{"compound": "double perovskite CaMoO6Sr2", "system": "antisite Mo on the Ca sublattice (Mo_Ca)", "method": "r2SCAN with HSE06 band edges", "remark": "further charges may be stable", "0–0 transition energy for hole capture starting from charge state +3 [eV]": 2.87, "relaxation energy for hole capture in charge state +3 [eV]": 0.83, "avg. phonon energy (h⁺ capture at q = +3) [meV]": 75, "lower bound on the Huang–Rhys factor S for hole capture in charge state +3": 11.0, "classical hole capture barrier (q = +3) [eV]": 1.26, "PL band maximum ħω_max for radiative capture of a VBM hole in charge state +3 [eV]": 2.04}
{"compound": "Rb4Mn3Cl10", "space_group": "I4/mmm", "method": "r2SCAN+U+rVV10", "energy above the hull (EAH) [meV per atom]": 0.0, "density [g/cm³]": 3.13}
{"compound": "tetragonal ordered Ta0.5Nb2.5Sn", "space_group": "P-4m2", "method": "r²SCAN", "Nb–Nb nearest-neighbor distance [Å]": 2.56, "first-neighbor distance r(Ta–Nb) [Å]": 2.69, "first-neighbor distance r(Nb–Sn) [Å]": 2.95}
{"compound": "monoclinic DyP5", "space_group": "P21/m", "method": "r2SCAN shifted to the HSE06 gap", "remark": "4f levels left out", "calculated absorption onset relative to the band gap [eV]": 0.72, "absorption threshold for vertical transitions at α = 10 μm⁻¹ [eV]": 2.30, "direct absorption coefficient at 589 nm [per μm]": 7.8, "ideal solar cell efficiency η (thickness L = 0.5 μm, direct absorption) [%]": 10.8}